Simulation summary

Q: What does PBEsol give for ReV (Imma)?
A: The cell volume (Z = 4) is 108.9 Å³ and the volume per atom is 13.61 Å³.

Q: What does PBE+D3(BJ) give for Ag (Fm-3m)?
A: The cell volume (4 atoms) is 67.45 Å³.

Q: What does PBE give for ZnCdNa₂Sb₂ (P2₁/m)?
A: The cell volume is 311.6 Å³ and the number of formula units Z is 2.

Task: estimate the HSE06 result for Al₈NiCo₃ (Pm3̄m).
Answer: cell volume (12 atoms) 176.1 Å³ and volume per atom 14.68 Å³

Q: What does r²SCAN+D3(BJ) give for AlTi₃O (Cmcm)?
A: The cell volume (Z = 4) is 269.3 Å³.

Task: estimate the PET-OMat-S (machine-learned potential) result for Al₃Mo₄Ti (I4/mmm).
Answer: cell volume 248.7 Å³ and number of atoms in the cell 16

Q: What does r²SCAN give for Be₂Pt₃Ni (P4/mmm)?
A: The cell volume is 71.04 Å³ and the number of atoms in the cell is 6.

Task: estimate the PET-OMAD-S (machine-learned potential) result for B1 strontium selenide.
Answer: cell volume (Z = 4) 238.0 Å³ and volume per atom 29.75 Å³

Q: What does LDA give for Al₃Ni₂U (P6/mmm) (remark: not the ground state)?
A: The cell volume (Z = 1) is 88.04 Å³ and the volume per atom is 14.67 Å³.

Task: estimate the CHGNet 0.3.0 (machine-learned potential) result for ScPb2TaO6 (Pmm2).
Answer: cell volume 141.7 Å³ and number of atoms in the cell 10

Q: What does r²SCAN give for uranium dodecaboride (UB₁₂) (Fm3̄m)?
A: The cell volume is 411.8 Å³ and the number of atoms in the cell is 52.

Q: What does HSE06 give for Co₂MnLu₂ (Immm) (remark: doubtful: it relaxed to a cell whose proportions differ from the given one's by over 8%)?
A: The cell volume (10 atoms) is 199.0 Å³ and the volume per atom is 19.90 Å³.

Q: What does optB88-vdW give for HgMgGeSe₄ (C2)?
A: The cell volume (Z = 2) is 385.7 Å³.

Q: What does PBEsol give for Ba3Bi2P4 (C2/c)?
A: The cell volume is 1128 Å³, the number of formula units Z is 4 and the volume per atom is 31.32 Å³.

Task: estimate the optB86b-vdW result for B20 MnSi (P213).
Answer: cell volume 91.28 Å³ and number of atoms in the cell 8

Task: estimate the PBEsol+D3 result for β-sodium disulfide.
Answer: cell volume 166.1 Å³, number of atoms in the cell 8 and volume per atom 20.76 Å³

Q: What does PBEsol give for B20 CoSi (P213)?
A: The cell volume is 84.39 Å³ and the number of formula units Z is 4.

Task: estimate the r²SCAN result for lanthanum tantalate (LaTaO₄) (Pbcn).
Answer: cell volume 356.6 Å³ and number of formula units Z 4

Task: estimate the vdW-DF3-opt2 result for stage-1 rubidium graphite.
Answer: cell volume 954.0 Å³ and number of atoms in the cell 72

Task: estimate the PBE result for Sn₄NiDy (Cmmm).
Answer: cell volume 566.2 Å³, number of atoms in the cell 24 and volume per atom 23.59 Å³

Task: estimate the PBEsol result for CaSrSb₂N₂ (Pm).
Answer: cell volume 130.7 Å³ and number of atoms in the cell 6

Q: What does r²SCAN give for CaPt2Ge (Cmcm)?
A: The cell volume (Z = 4) is 290.7 Å³.

Task: estimate the SOGGA result for MoTiV₂Si₄ (Pmm2).
Answer: cell volume (8 atoms) 108.4 Å³ and volume per atom 13.55 Å³

Task: estimate the r²SCAN result for RhAgCs₂F₆ (Fm3̄m).
Answer: cell volume (40 atoms) 691.7 Å³